CsKNa2S2 (space group P4mm) / r2SCAN+rVV10 / electron effective mass: 0.32 m_0
ullmannite-type PdSbTe / r2SCAN / minimum palladium–antimony bond distance d<sub>min</sub>: 2.71 Å / minimum palladium–tellurium bond distance d<sub>min</sub>: 2.77 Å
trigonal Hg<sub>3</sub>ZrO<sub>2</sub>F<sub>6</sub> (space group #164) / r2SCAN+rVV10 / highest nuclear quadrupole resonance frequency of oxygen: 2.12 MHz / V<sub>zz</sub> at the F nucleus: 2.94 ×10²¹ V/m² / quadrupole asymmetry parameter for fluorine: 0.84
rhombohedral CaAg<sub>2</sub>Al (space group #166) / r2SCAN / density of states at the Fermi level: 0.39 per eV per atom
hexagonal YPtIn (space group #189) / r2SCAN / resistivity ρ<sub>a</sub> at room temperature: 70 micro-ohm cm / c-axis resistivity at room temperature: 25 micro-ohm cm
Ni2Ag2Cu3Al3 (space group Cm), at 9 GPa / r2SCAN / density of electronic states g(E) within roughly 0.2 eV on either side of the Fermi level: 0.355 states/eV per atom
SrAuZn2Sn (space group I4mm), 119Sn Mössbauer spectrum / r2SCAN / isomer shift at Sn nuclei (CaSnO<sub>3</sub> or SnO<sub>2</sub> standard): 1.94 mm/s / Sn quadrupole splitting: -0.85 mm/s / V<sub>zz</sub> at the Sn nucleus: 10.3 ×10²¹ V/m² / quadrupole asymmetry parameter for tin: 0.00
monoclinic (C<sub>6</sub>H<sub>8</sub>N<sub>4</sub>)I<sub>2</sub> (space group #12) / r2SCAN+rVV10 (remark: without LO-TO splitting) / maximum zone-center phonon frequency (no LO-TO splitting): 3338 1/cm
tetragonal V<sub>3</sub>In (space group #123) / HISS / computed energy gap: 0.00 eV; vs lab value: V3In (phase not stated): band gap = 0 eV (a metal, no gap)
tetragonal CdAs<sub>2</sub> (cadmium diarsenide) (space group #98), (001)-plane biaxial strain: -3% / PBEsol (remark: without LO-TO splitting) / maximum zone-center phonon frequency (no LO-TO splitting): 256 1/cm
Ag2In8Ga (space group C2/m) / r2SCAN / Ga 4s orbital occupancy per atom: 1.2 / barycentre of the filled part of the Ga 4s band referenced to the Fermi energy: -6.14 eV / Ga 4p orbital occupancy per atom: 2.2 / barycentre of the filled part of the Ga 4p band referenced to the Fermi energy: -3.63 eV
Ge8Se7S (space group P-1), interstitial Se, in the growth that favours it most / r2SCAN+rVV10 with HSE06 band edges (remark: further charges may be stable) / formation energy at the VBM for charge state -2: 3.75 eV
ZrS2I2 (space group P-1), sheet, 2 layers / PET-OMAD-S+D3(BJ) (machine-learned potential) / cleaving energy: 0.45 J/m2
rhombohedral HoCsSe<sub>2</sub> (space group #166) / PET-OMat-S (machine-learned potential) / lowest optical phonon frequency at Γ (imaginary shown as negative): 50.11 1/cm
Zn2SnSiN4 (space group I-4), holes / HSE06 + SOC / maximum power factor divided by relaxation time at room temperature: 46 ×10¹⁰ W/(m K² s) / maximum power factor divided by relaxation time at 600 K: 87 ×10¹⁰ W/(m K² s) / maximum power factor divided by relaxation time at 900 K: 99 ×10¹⁰ W/(m K² s)
AgInS2 (space group Pna21) / r2SCAN / u<sub>rms</sub>(S) along a at 298 K: 0.133 Å / root mean square displacement (RMSD) of S along the crystallographic b axis at 298 K: 0.126 Å / u<sub>rms</sub> of S along c at 298 K: 0.129 Å
rhombohedral Ga<sub>3</sub>PSe<sub>3</sub> (space group #160) / r2SCAN+rVV10 / formation energy per atom: -0.60 eV/atom
trigonal Ba<sub>2</sub>Ni<sub>4</sub>InSn (space group #164) / r2SCAN / In 5p orbital occupancy per atom: 2.8 / barycentre of the filled part of the In 5p band referenced to the Fermi energy: -2.51 eV / Sn 5s orbital occupancy per atom: 1.5 / barycentre of the filled part of the Sn 5s band referenced to the Fermi energy: -8.09 eV / Sn 5p orbital occupancy per atom: 3.5 / barycentre of the filled part of the Sn 5p band referenced to the Fermi energy: -2.98 eV
monoclinic Cd<sub>4</sub>Zn<sub>2</sub>SeS<sub>3</sub>Te<sub>2</sub> (space group #5) / r2SCAN+D4 / electron effective mass: 0.13 m_0
orthorhombic BaP<sub>2</sub>O<sub>6</sub> (barium metaphosphate) (space group #19) / r2SCAN / mean Bader basin volume V<sub>Bader</sub> of Ba: 24.3 Å^3 / mean Bader basin volume V<sub>Bader</sub> of P: 2.9 Å^3 / mean Bader basin volume V<sub>Bader</sub> of O: 16.0 Å^3
cubic Sr<sub>6</sub>SnO<sub>8</sub> (space group #225), Cl substitutional on O (ClO), Wyckoff position 24e (0.21, 0, 0), at the chemical potential limit most favorable to the defect / r2SCAN with HSE06 band edges / formation energy at the VBM for charge state +1: -2.15 eV / formation energy at the VBM for charge state -1: 4.53 eV
orthorhombic Rb<sub>3</sub>Au<sub>7</sub> (space group #65) / HSE06 + SOC / Seebeck coefficient along c at zero doping and T = 300 K: -4 uV/K / Seebeck coefficient along c at zero doping and T = 600 K: -7 uV/K / Seebeck coefficient along c at zero doping and T = 900 K: -7 uV/K
Ir(001) deposited on Ti-terminated PbTiO<sub>3</sub>(100) (tetragonal perovskite structure) / r2SCAN+rVV10 (remark: this method failed a lab check: a work of adhesion's change between two substrates) / W<sub>sep</sub>: 1.84 J/m2 / work of adhesion (capped at twice the metal surface energy): 1.84 J/m2 / equilibrium wetting angle θ<sub>eq</sub>: 119 degrees
orthorhombic BaO<sub>2</sub> (barium dioxide) (space group #64) / r2SCAN + SOC / valence-band spin splitting: 0.00 meV / spin-splitting coefficient α<sub>VB</sub>: 0.00 eV Å / spin-orbit-induced spin splitting in the conduction band: 0.00 meV / linear spin-splitting coefficient of the conduction band: 0.00 eV Å